First-principles data

r²SCAN gives TaFeCoSn (F-43m, No. 216) an ωp of 2.53 eV, an RMS Fermi velocity of 3.93 ×10⁵ m/s, a product of resistivity and mean free path of 31.1 ×10⁻¹⁶ Ω m² and a current spin polarisation P of 99 %.